Compound, Symmetry, Functional, Absorption of a small sphere in water (400 to 700 nm) [μm²/μm³], Absorption of a small sphere in water (700 to 1350 nm) [μm²/μm³]
Y2PSe, I41/amd, r2SCAN, 8.7, 28
BaRu₄Si₄, "P4₂/n, No. 86", r2SCAN, 13, 5.7
ScPt₃Al₂, "P6₃/mmc, No. 194", r2SCAN, 16, 6.4
Zr₂FeIr, "Fm-3m, No. 225", r2SCAN, 13, 5.1
Sc₃NiIr₂Al₃, "P-62m, No. 189", r2SCAN, 14, 5.2
Y₂Zn₁₂Al₅, "R-3m, No. 166", r2SCAN, 7.6, 2.8
ZrPt2Al4, Pnma, r2SCAN, 13, 6.1
BaMgPdSn₂, "I-4m2, No. 119", r2SCAN, 20, 10